Calculated properties

Calculations on Ba2NiWO6 [Fm-3m] with DFT (HSE06) yield a bandgap of the HSE06 calculation used as input to G0W0 of 4.54 eV.